| formula | space group | theory | result |
|---|---|---|---|
| HfPd2In | P4/mmm | PET-OMat-S (machine-learned potential) | conventional cell volume (Z = 1) 74.05 Å³ |
| kieserite-type FeSO$_{4}$·H$_{2}$O | - | BEEF-vdW | conventional cell volume (Z = 4) 390.6 Å³; volume per atom 10.85 Å³ |